Computed values

Calculations on BaF8In2Ti (P2/m) with hybrid DFT (HSE06) yield a theoretical band gap E_g of 2.41 eV.